DFT results

Calculations on Ge3C (R3m) with DFT-PBEsol yield an entropy at 298.15 K of 101.44 J/(mol K). With PET-OMAD-S (machine-learned potential), we obtain for NiAs-type CoSb an entropy at 298.15 K of 65.42 J/(mol K). In the lab, CoSb (P63/mmc) shows a standard entropy of 70.7 J/(mol K) (hexagonal, 298 K). With DFT-r2SCAN, we obtain for VMo2 (I4/mmm) an entropy at 298.15 K of 78.60 J/(mol K). Calculations on InBPAs (P3m1) with DFT-r2SCAN yield an entropy at 298.15 K of 100.60 J/(mol K). With DFT-r2SCAN, we obtain for AuRhO2 (R-3m) an entropy at 298.15 K of 85.96 J/(mol K). Calculations on CuInSe2 (P3m1) with PET-OMAD-S (machine-learned potential) yield an entropy at 298.15 K of 164.12 J/(mol K). Measurements on CuInSe2 (I-42d) find a standard entropy of 163 J/(mol K) (298 K, EMF). With DFT-PBEsol, we obtain for GaAlSb2 (R3m) an entropy at 298.15 K of 146.12 J/(mol K). With DFT-r2SCAN, we obtain for CuGaSe2 (P42/m) an entropy at 298.15 K of 161.24 J/(mol K).